According to DFT-r2SCAN, Sc3Au2Ga (space group P4/mmm) has a ħω_p of 4.18 eV, an rms Fermi velocity ⟨v_F²⟩^(1/2) of 4.82 ×10⁵ m/s, a bulk resistivity × electron mean free path of 14.2 ×10⁻¹⁶ Ω m², a lowest free-carrier plasma energy of 3.55 eV, a maximum plasma energy ħω_p of 4.47 eV and an electrical resistivity times electron mean free path (ρ·λ) for transport along the best axis of 13.4 ×10⁻¹⁶ Ω m².